trigonal SrOs2O6 (P-31m, trigonal); revTPSS; formation energy: -1.35 eV/atom
tetragonal BeCu2SiTe4 (I-42m, tetragonal); PET-OMAD-S (machine-learned potential); incompressibility: 59 GPa
triclinic C7H8O3 (P-1, triclinic); r2SCAN+rVV10; mean C Bader volume: 8.9 Å3; mean H Bader volume: 5.7 Å3; mean O Bader volume: 15.6 Å3
tetragonal SrCu2O2 (I41/amd, tetragonal); DFT-r2SCAN; frequency of the lowest Γ-point optical mode (negative values denote imaginary frequencies): 56.79 cm-1; average κL at 300 K: 2.730 W m-1 K-1; 300 K lattice thermal conductivity (LTC) transverse to the c axis: 2.612 W m-1 K-1; κL along the c axis at 300 K: 2.964 W m-1 K-1; average κL at 300 K (isotopically pure): 2.742 W m-1 K-1